Simulation summary

Pb2IrO6 [P4_2/mnm] | r2SCAN meta-GGA | enthalpy of formation -0.94 eV per atom
TbHS [P-6m2] | r2SCAN meta-GGA | enthalpy of formation -1.80 eV per atom